r2SCAN+U run on Ni7K2O14 [P-1] finished: calculated lowest direct bandgap = 0.72 eV
PET-OMat (a learned potential that was trained on PBE), at its own relaxed structure and not DFT's run on L12 Cu3Pd [Pm-3m] finished: E_form = -0.11 eV atom⁻¹
PBEsol run on Ag2CuGd3O6 [C2/m] finished: net magnetic moment μ = 1.75 μB/atom
HSE06 run on MnFe3 [I4/mmm], (100) surface, 3.4 Å film finished: electronic density of states near the Fermi level (within about 0.2 eV) = 0.345 states/eV per atom, spin polarization around the Fermi energy = -28.98 %, largest atomic spin magnetic moment = 4.103 Bohr magnetons
r2SCAN run on SnAgMg14 [P4/mmm] finished: ⟨ε2^inter⟩ (800–2500 nm) = 69
r2SCAN+rVV10 run on Cs2TeBr4Cl2 [I4/mmm] finished: mean atoms-in-molecules (AIM) basin volume for Cs = 37.6 Å3, mean atoms-in-molecules (AIM) basin volume for Te = 18.5 Å3, mean atoms-in-molecules (AIM) basin volume for Br = 37.2 Å3, mean atoms-in-molecules (AIM) basin volume for Cl = 32.7 Å3
r2SCAN run on Hf3Fe2Zn3 [P-62m] finished: real permittivity ε′ at 633 nm = -4.6, ε2 at 633 nm = 22
r2SCAN+U shifted to the HSE06 gap run on MoV2K3O8 [P-3m1] finished: calculated blueshift of the absorption onset from the bandgap = 0.25 eV, photon energy hν at the 10 per micron onset of direct absorption = 2.52 eV, linear absorption coefficient (direct transitions, 589 nm) = 0.00 per μm, theoretical maximum power conversion efficiency of a 0.5 μm thick solar cell from direct absorption = 13.0 %
r2SCAN+rVV10 and r2SCAN run on In2CaSe4 [Cccm] finished: average energy of the polar longitudinal-optic modes = 24 meV
PBEsol run on Sn2Au3AgPd6 [Cm] finished: electronic density of states near the Fermi level (within about 0.4 eV) = 0.318 states/eV per atom, Voigt–Reuss–Hill shear modulus = 49.13 GPa, Hill-averaged Young's modulus = 134.3 GPa, maximum zone-centre vibrational frequency of the computational cell = 195.6 cm-1, mixing energy relative to Pd3Ag2Sn and Pd3Au2Sn in the Cmmm structure = -3.857 meV/atom, Poisson's ratio (Voigt–Reuss–Hill average) = 0.367
r2SCAN run on Mg4LaSr [F-43m] finished: unscreened Drude plasma frequency ħω_p = 3.01 eV, ħω of the lowest plasmon = 10.00 eV, localised surface plasmon Q factor (−ε1/ε2) for 633 nm light = 1.4, absorptance averaged over the solar spectrum in the opaque limit = 30 %, luminous transmittance T_lum for a 10 nm thin film = 46 %, ⟨ε2^inter⟩ (800–2500 nm) = 55
TASK run on CdZnPdK2Cl8 [Cm] finished: calculated band gap Eg = 2.01 eV
LDA run on Pb2MgS3 [Immm] finished: electron effective mass m* = 0.24 m_e
r2SCAN run on PtRuMnHf [F-43m] finished: imaginary dielectric function ε2 (interband only) at 3 eV = 16, imaginary dielectric function ε2 (interband only) at 5 eV = 11
r2SCANh run on TaLiCs2O4 [Pca2_1] finished: ε∞ = 2.91, lowest optical phonon frequency ω_opt(Γ) = -12 cm-1, highest zone-centre vibrational frequency including the LO shift = 867 cm-1
r2SCAN run on Ba2SrCaAg [P4/mmm] finished: density of states at the Fermi energy = 0.78 per eV per atom
r2SCAN+rVV10 run on Mg (0001)/Cu2SnTe3 (101) finished: work of separation per unit area = 0.953 J/m², minimum interfacial distance = 2.58 angstrom, junction contact potential = -0.539 eV
r2SCAN run on ordered Hg0.5Cd0.5In [P4/mmm], (112) facet (remark: perhaps lowered by a distortion) finished: surface energy γ = 0.34 J/m²
r2SCAN run on PtRu5Sc6 [Cmmm], recoil-free γ-ray resonance absorption by ruthenium-99 finished: average Mössbauer isomer shift (IS) referenced to ruthenium metal = -0.14 mm/s
r2SCAN shifted to the HSE06 gap run on Mg3PN [R-3c] finished: calculated blueshift of the absorption onset from the bandgap = 0.13 eV, photon energy hν at the 10 per micron onset of direct absorption = 3.22 eV, linear absorption coefficient (direct transitions, 589 nm) = 0.00 per μm, theoretical maximum power conversion efficiency of a 0.5 μm thick solar cell from direct absorption = 12.0 %
r2SCAN run on NiY2Si [P2_1/m] finished: mean atoms-in-molecules (AIM) basin volume for Y = 16.9 Å3, mean atoms-in-molecules (AIM) basin volume for Ni = 23.8 Å3, mean atoms-in-molecules (AIM) basin volume for Si = 28.2 Å3
r2SCAN run on Sc4CSb2 [I4/mmm], (001) facet, Sc-terminated, with Sb beneath finished: electron work function = 2.99 eV
r2SCAN run on Hf5P6 [C2/m] finished: compression modulus = 114 GPa
PET-MAD-S 1.6 (machine-learned potential) run on tetragonal perovskite HfSrO3, +1.5% strain applied along the [110] axis finished: volume per atom = 13.8 Å³ per atom
HSEsol+SOC run on RaTe [Fm-3m] finished: calculated band gap Eg = 2.07 eV
r2SCAN+U+rVV10 run on TiMgTlCl6 [Cc] finished: hull distance = 22 meV/atom, calculated density = 3.30 g/cm³, formation enthalpy with spin-orbit coupling = -1.794 eV atom⁻¹
r2SCAN run on Sc2Se3 [R-3c], (0001) facet finished: surface energy γ = 0.13 J/m²
r2SCAN+U run on SnNiCu2O4 [P2/m] finished: average on-site force constant of Cu = 169 N/m, average on-site force constant of Ni = 201 N/m, average on-site force constant of Sn = 419 N/m, average on-site force constant of O = 237 N/m
PBEsol run on Cr2BaAs2 [I4/mmm] finished: Drude plasma frequency for carriers of each spin separately = 2.1 eV, density of states at the Fermi level per spin = 0.35 per eV per atom, electron–phonon coupling constant λ for each spin channel = 0.53, transport e-ph coupling strength for each spin direction = 0.52
r2SCAN+rVV10 run on non-crystalline Ta2O5-Bi2O3-La2O3-ZrO2 (14.8 mol% ZrO2, 13 mol% Bi2O3 and 11.1 mol% La2O3, balance Ta2O5) (remark: a learned potential made the glass) finished: harmonic lattice specific heat CV at 500 K = 0.342 J/g·K, harmonic lattice specific heat CV at 600 K = 0.354 J/g·K
r2SCAN+rVV10 run on Cs3ScU2Te6 [C2/m] finished: hole mass along the b-axis = 4.5 m_e, hole effective mass along [100] = 4.5 m_e
r2SCAN run on NiZr3Si3 [C2/m] finished: electric field gradient Vzz at Ni = 2.24 ×10²¹ V/m², (Vxx − Vyy)/Vzz at the Ni site = 0.65, magnitude of the Ni quadrupole coupling constant = 8.78 MHz, highest ν_NQR(Ni) = 4.69 MHz